Simulation summary

At the r²SCAN level, Tc6RuRh in Amm2 shows a unit-cell volume (16 atoms) of 224.0 Å³ and a volume per atom of 14.00 Å³.
At the rev-vdW-DF2 level, Sn<sub>3</sub>MgO<sub>4</sub> in Amm2 shows a unit-cell volume (16 atoms) of 285.2 Å³ and a volume per atom of 17.83 Å³.